Computed values

Within DFT (r2SCAN), Ho3Cu3Sb4 in I-43d, No. 220 is found to have a Ho-projected mean phonon frequency of 91 cm⁻¹, a Cu-projected mean phonon frequency of 158 cm⁻¹ and a Sb-projected mean phonon frequency of 127 cm⁻¹.